First-principles data

Within DFT-r2SCAN, hexagonal Hf6CrGa2 (P-62m, No. 189) is found to have a mean Bader effective charge Q_B of Hf of 0.83 e, a mean Bader effective charge Q_B of Cr of -1.70 e and a mean Bader effective charge Q_B of Ga of -1.65 e.